Calculated properties

formula; space group; functional; result
palladium thiophosphate; P-3m1; HSE06; cell volume (Z = 1) 335.0 Å³
La₂FeRhTe₆; P-1; r2SCAN+rVV10; unit cell volume (20 atoms) 568.8 Å³
MgRh4Se8; F-43m; r2SCAN; unit cell volume (Z = 4) 1155 Å³
BaMgPH; P6₃mc; r2SCAN; "unit-cell volume 185.2 Å³; number of atoms in the cell 8; volume per atom 23.15 Å³"
CuCoP₂O₇; P1; r2SCAN+U; "conventional cell volume (Z = 1) 120.8 Å³; volume per atom 10.98 Å³"
Ag₂HgSnTeS₃; Cm; HSE06+D3; "cell volume (Z = 2) 407.4 Å³; volume per atom 25.46 Å³"
NbTaMo₂; Fm-3m; PBEsol; volume of the unit cell (16 atoms) 260.9 Å³
CuAlOSe; P4/nmm; r2SCAN; unit cell volume (8 atoms) 108.5 Å³
Sr3N2; C2/m; PBE0; unit-cell volume (30 atoms) 635.9 Å³
12R-Ba₄ZrRu₃O₁₂; -; r2SCAN; "cell volume V (hexagonal axes, 60 atoms) 844.2 Å³; volume per atom 14.07 Å³"
LiThTl; P6₃/mmc; PBE; unit cell volume (Z = 2) 150.4 Å³
Cd₃Hg₃Se₂STe₃; Cm; Stillinger-Weber (force field); unit-cell volume (Z = 2) 727.2 Å³
Cd3ZnSSe3; P3m1; WC; "volume of the conventional unit cell 206.2 Å³; number of formula units Z 1"
mercury selenide; R3m; r2SCAN; "cell volume (hexagonal axes) 1065 Å³; number of atoms in the cell 36"
Cd₃N; P-6m2; PBEsol; "unit-cell volume (Z = 1) 69.30 Å³; volume per atom 17.32 Å³"
BiTaSe₄; I4₁/a; PET-MAD-S 1.6 (machine-learned potential); "volume of the conventional unit cell 656.6 Å³; number of atoms in the cell 24; volume per atom 27.36 Å³"